First-principles data

formula & space group & functional & reflectance (450 nm) [%] & reflectance (550 nm) [%] & reflectance (633 nm) [%] & reflectance (650 nm) [%] \\
\hline
Sn4Rh6Sc & P-6m2 & r2SCAN & 51 & 50 & 55 & 55 \\
IrRuNi & Imm2 & r2SCAN & 75 & 76 & 77 & 77 \\
Ba2SbTe5 & I4mm & r2SCAN+rVV10 & 29 & 35 & 41 & 43 \\
CuSbAs2 & I-42d & r2SCAN+rVV10 & 46 & 45 & 46 & 46 \\